Simulation summary

[r2SCAN+rVV10] Ag4Br2Cl5 in P-1: number of electrons in occupied 4d states per Ag atom = 9.7, mean energy of the filled silver 4d states measured from the Fermi level = -2.97 eV, number of electrons in occupied 4p states per Br atom = 5.3, mean energy of the filled bromine 4p states measured from the Fermi level = -2.49 eV, number of electrons in occupied 3p states per Cl atom = 5.5, mean energy of the filled chlorine 3p states measured from the Fermi level = -2.74 eV
[r²SCAN] NiPt6Ge in Fmmm, No. 69: number of electrons in occupied 4p states per Ge atom = 2.8, mean energy of the filled germanium 4p states measured from the Fermi level = -5.37 eV